DFT results

SrMgTe2 (R-3m, No. 166)
functional: DFT (LDA)
hole effective mass (harmonic mean over directions): 0.282 m₀
G_Hill: 25.88 GPa
Hill Young's modulus EH: 65.36 GPa
single-crystal elastic constant C11: 76.95 GPa
single-crystal elastic constant C12: 28.44 GPa

TaC2O6 (P-4, No. 81)
functional: r2SCAN+rVV10
E_f: -1.97 eV/atom

tetragonal zircon BiVO4, v_V
functional: hybrid DFT (HSE06)
(2+/3+) level relative to the valence band maximum: 0.41 eV
(2+/3+) level's depth below the conduction band minimum: 3.33 eV

LiGeSbF6 (P3, No. 143)
functional: r2SCAN+rVV10
ab-plane effective electron mass: 1.6 m₀
me* along c: 1.3 m₀

Y6Cu6InGe2 (C2/m)
functional: hybrid DFT (HSE06)
theoretical band gap: 0.00 eV

LiCa2ScSe4 (P2/m, No. 10)
functional: DFT (r2SCAN)
V/N: 23.2 Å3/atom

Ba2SeS2 (Cmc21, No. 36)
functional: DFT-PBEsol
E_f: -1.66 eV/atom

AlLaZnIn2 (I-4m2, No. 119)
functional: DFT-PBEsol
softest optical mode frequency at q = 0 (negative if unstable): -44.94 1/cm

Bi15Sc16MoS48 (R3, No. 146)
functional: DFT (r2SCAN)
V/N: 23.7 Å3/atom

La2SbN (Pnma, No. 62)
functional: r2SCAN+rVV10
second-order elastic constant C44: 40.4 GPa
second-order elastic constant C55: 30.9 GPa
second-order elastic constant C66: 41.7 GPa

Zr3RhC (Cmcm, No. 63)
functional: DFT (r2SCAN)
imaginary part of the dielectric constant due to interband transitions at 0.5 eV: 70
imaginary part of the dielectric constant due to interband transitions at 0.75 eV: 43
imaginary part of the dielectric constant due to interband transitions at 1 eV: 37
imaginary part of the dielectric constant due to interband transitions at 1.25 eV: 33
imaginary part of the dielectric constant due to interband transitions at 1.5 eV: 27
imaginary part of the dielectric constant due to interband transitions at 2 eV: 19

α-Sn, +2.25% shear deformation between [110] and [001]
functional: GFN1-xTB (tight binding)
strain energy: 1.675 meV atom⁻¹
shearing stress: 0.642 GPa